With r2SCAN+U, we obtain for CaMg₂VF₈ [Cmmm, orthorhombic] a heat capacity at constant volume (50 K) of 35 J/(mol K), a heat capacity at constant volume (100 K) of 107 J/(mol K), a heat capacity at constant volume (200 K) of 206 J/(mol K), a heat capacity at constant volume (298 K) of 250 J/(mol K), a heat capacity at constant volume (600 K) of 286 J/(mol K) and a heat capacity at constant volume (1000 K) of 294 J/(mol K).